Calculated properties

formula	symmetry	method	result
AsTe3	R-3m	r²SCAN+rVV10	unscreened free-carrier plasma energy ħω_p 10.63 eV; lowest principal unscreened plasma frequency 10.36 eV; lowest plasmon energy 5.81 eV; plasmonic quality factor −ε1/ε2 at 633 nm 7.9; absorptance averaged over the solar spectrum in the opaque limit 4 %; visible light transmission (VLT) through a 10 nm film 25 %
LaPPd2Pt	P4/nmm	r2SCAN	unscreened free-carrier plasma energy ħω_p 3.45 eV; lowest principal unscreened plasma frequency 3.25 eV; lowest plasmon energy 13.29 eV; absorptance averaged over the solar spectrum in the opaque limit 46 %; visible light transmission (VLT) through a 10 nm film 28 %; bandwidth of hyperbolic dispersion 0.00 eV
Ca3Cu2Zn4	C2/m	r2SCAN	unscreened free-carrier plasma energy ħω_p 4.79 eV; lowest principal unscreened plasma frequency 4.47 eV; lowest plasmon energy 11.18 eV; plasmonic quality factor −ε1/ε2 at 633 nm 1.2; absorptance averaged over the solar spectrum in the opaque limit 26 %; visible light transmission (VLT) through a 10 nm film 36 %
AuIn3Mg3Ni2	P-62m	r2SCAN	unscreened free-carrier plasma energy ħω_p 4.73 eV; lowest principal unscreened plasma frequency 4.45 eV; lowest plasmon energy 11.43 eV; plasmonic quality factor −ε1/ε2 at 633 nm 0.04; absorptance averaged over the solar spectrum in the opaque limit 34 %; visible light transmission (VLT) through a 10 nm film 18 %
CaEuPb2	P4/mmm	r2SCAN	unscreened free-carrier plasma energy ħω_p 4.51 eV; lowest principal unscreened plasma frequency 1.94 eV; lowest plasmon energy 11.31 eV; plasmonic quality factor −ε1/ε2 at 633 nm 0.58; absorptance averaged over the solar spectrum in the opaque limit 37 %; visible light transmission (VLT) through a 10 nm film 43 %
LaZnAl	Pnma	r2SCAN	unscreened free-carrier plasma energy ħω_p 2.21 eV; lowest principal unscreened plasma frequency 2.12 eV; lowest plasmon energy 12.57 eV; absorptance averaged over the solar spectrum in the opaque limit 41 %; visible light transmission (VLT) through a 10 nm film 18 %; bandwidth of hyperbolic dispersion 0.00 eV
NSn2Sr2	P2_1/m	r²SCAN+rVV10	unscreened free-carrier plasma energy ħω_p 2.07 eV; lowest principal unscreened plasma frequency 0.75 eV; lowest plasmon energy 0.76 eV; transparency bandwidth above the plasmon resonance 0.00 eV; absorptance averaged over the solar spectrum in the opaque limit 63 %; visible light transmission (VLT) through a 10 nm film 37 %
Au3Hf2Pt3	R32	r2SCAN	unscreened free-carrier plasma energy ħω_p 3.63 eV; lowest principal unscreened plasma frequency 3.08 eV; lowest plasmon energy 11.82 eV; absorptance averaged over the solar spectrum in the opaque limit 48 %; visible light transmission (VLT) through a 10 nm film 21 %; bandwidth of hyperbolic dispersion 0.00 eV